hybrid DFT (HSE06) gives TiPdSi [P-62m, no. 189] a volume of the conventional unit cell of 131.7 Å³ and a number of formula units Z of 3.
PET-OMat-S (machine-learned potential) gives wurtzite cadmium sulfide a unit cell volume (4 atoms) of 104.7 Å³ and a volume per atom of 26.17 Å³.